According to HSE06, LiCaIrH<sub>6</sub> [F-43m] has a lowest zone-center optical phonon frequency (negative if imaginary) of 144.1 cm^-1.
According to PBEsol, InAl<sub>2</sub>P<sub>3</sub> [I-4m2] (uniaxial [001] strain of +1%) has a calculated min. direct gap of 1.700 eV.
At the r2SCAN level, CaZnAsF [P4/nmm] (temperature: 300 K) shows a κ<sub>L</sub> along a of 4.4 W/m-K, a κ<sub>L</sub> along b of 4.4 W/m-K and a LTC along the c-axis of 2.2 W/m-K.
At the Stillinger-Weber (force field) level, ordered Zn<sub>0.5</sub>Hg<sub>0.5</sub>S [Pmn2<sub>1</sub>] (remark: without LO-TO splitting) shows an ω<sub>max</sub>(Γ) of 538 cm^-1.
At the r2SCAN level, Nb<sub>5</sub>RhIr<sub>4</sub> [P4/mmm] shows a shear modulus of 104 GPa, a Young's modulus of 275 GPa, a Poisson's ratio σ of 0.33, a mass density of 14 g/cc, an incompressibility K of 267 GPa and a universal anisotropy index (5G_V/G<sub>R</sub> + K<sub>V</sub>/K<sub>R</sub> − 6) of 0.99.
At the r2SCAN level, Cu<sub>2</sub>Au<sub>2</sub>Sb [P4/mbm] shows a volume per atom of 17 A^3/atom.
According to r2SCAN, PtInAl [Pnma] has a ΔH<sub>f</sub> of -0.7 eV/atom.
According to r²SCAN with HSE06 band edges, V<sub>O</sub> in triclinic Mg<sub>2</sub>B<sub>2</sub>O<sub>5</sub> (site multiplicity 2, Wyckoff letter i, coordinates 0.06, 0.86, 0.3) has a zero-phonon line for electron capture in charge state +2 of 3.66 eV, a relaxation energy E<sub>rel</sub> (electron capture, initial charge +2) of 2.46 eV, a mean energy of the phonons coupled to electron capture by a center of charge +2 of 51 meV, a lower-bound estimate of the Huang–Rhys parameter S for electron trapping in charge state +2 of 48.1, a classical barrier for nonradiative electron capture in the +2 charge state of 0.14 eV and a photoluminescence peak energy for radiative recombination of a conduction-band electron with the defect in charge state +2 of 1.19 eV.
According to r²SCAN+rVV10, I-AuBr has an electric field gradient V<sub>zz</sub> at Br of -41.1 ×10²¹ V/m², a Br quadrupolar asymmetry parameter η<sub>Q</sub> of 0.13, an absolute value of the nuclear quadrupole coupling constant of bromine of 307 MHz and a highest nuclear quadrupole resonance frequency of bromine of 154 MHz.
According to LDA, Mo<sub>5</sub>Cr<sub>4</sub> [I4/mmm] has a net magnetization of 0.0 μB/atom.
At the r²SCAN+rVV10 level, CrSbTe<sub>4</sub> [C2/m] shows a largest local spin moment inside an integration sphere of 3.07 μ_B.
According to r2SCAN, TaNiPd6 [I4/mmm] has an elastic constant C<sub>11</sub> of 271 GPa, an elastic constant C<sub>12</sub> of 166 GPa, an elastic constant C<sub>13</sub> of 162 GPa, an elastic constant C<sub>33</sub> of 272 GPa, an elastic constant C<sub>44</sub> of 95.9 GPa and an elastic constant C<sub>66</sub> of 111 GPa.
According to r2SCAN, the Sr(3d) photoemission peak of Sr<sub>6</sub>GaN<sub>5</sub> [P6<sub>3</sub>/mcm] (reference: strontium, in space group 225) has a core-level binding energy referenced to the VBM of 132.08 eV, a core-level ΔE<sub>b</sub> of -2.12 eV, an initial-state term of the binding energy shift ΔE<sub>B</sub> of -3.07 eV and a screening contribution to the core-level shift of 0.95 eV.
At the r²SCAN+rVV10 level, the AgScO<sub>2</sub>(0001) [R-3m]/Sb<sub>2</sub>Te<sub>3</sub>(0001) [R-3m] interface shows a work of separation of 0.987 J m-2, a shortest film–substrate distance of 2.72 angstrom and an interfacial dipole energy of -0.268 eV.
According to r2SCAN, TaVCo [Imma] has a T<sub>N</sub> of 72 K, a magnetic transition temperature (MFA) of 105 K and a width of the magnon spectrum of 94 meV.
According to GFN1-xTB (tight binding), W2Pt2S6TeSe [Cm] has a lowest zone-center optical phonon frequency (negative if imaginary) of 38.56 cm^-1.
At the r²SCAN+rVV10 level, La<sub>2</sub>SbTe [P4/mmm] shows a ħω_p (intraband, unscreened) of 3.81 eV, a lowest plasmon energy of 1.18 eV, a transparency bandwidth above the plasmon resonance of 0.00 eV, a percentage of solar radiation absorbed by an opaque slab of 63 %, a daylight transmittance of a 10 nm film of 50 % and a spectral width of the indefinite-permittivity range of 0.00 eV.
At the HSE06 with spin–orbit coupling level, holes in α-LiAlH4 [P21/c] shows a (S²σ/τ)_max at room temperature of 9.4 ×10¹⁰ W/(m K² s), a (S²σ/τ)_max at T = 600 K of 23 ×10¹⁰ W/(m K² s) and a (S²σ/τ)_max at T = 900 K of 34 ×10¹⁰ W/(m K² s).
At the r2SCAN level, HfTi<sub>2</sub>Mn [Immm] shows an ε″ (interband, 0.5 eV) of 36, an ε″ (interband, 0.75 eV) of 34, an ε″ (interband, 1 eV) of 31, an ε″ (interband, 1.25 eV) of 27, an ε″ (interband, 1.5 eV) of 25 and an ε″ (interband, 2 eV) of 30.
According to r2SCAN, Li<sub>8</sub>SbS<sub>6</sub> [R-3] has a conduction-band effective mass parallel to the ab plane of 3.2 m_0 and an electron effective mass along the c axis of 2.0 m_0.
According to r2SCAN, Ir4Ge3Si [Pm] has a shear modulus of 71.2 GPa, a Young's modulus of 190 GPa, a Poisson's ratio σ of 0.34, a mass density of 13.8 g/cc, an incompressibility K of 184 GPa and a universal anisotropy index (5G_V/G<sub>R</sub> + K<sub>V</sub>/K<sub>R</sub> − 6) of 1.4.
At the r²SCAN with HSE06 band edges level, F on Se's site in Nb2Pd3Se8 [Pbam] (site 4h at 0.07 0.38 0.5, in the growth that favours it most) shows an E<sub>form</sub> (E<sub>F</sub> at midgap) of 1.36 eV.
According to r²SCAN+rVV10, In<sub>0.76</sub>Si<sub>0.13</sub>Sn<sub>0.06</sub>W<sub>0.05</sub>O<sub>1.67</sub> glass (remark: a learned potential made the glass) has a Cahill minimum lattice thermal conductivity at room temperature of 0.88 W/m-K, a Cahill minimum lattice thermal conductivity κ<sub>min</sub> at high temperature of 0.97 W/m-K, a longitudinal sound velocity of 4.87 km/s and a transverse speed of sound of 2.45 km/s.
According to r2SCAN, CaCu<sub>3</sub>Pt<sub>4</sub>O<sub>12</sub> [Im-3] (remark: has imaginary modes; without LO-TO splitting) has an ω<sub>max</sub>(Γ) of 655 cm^-1.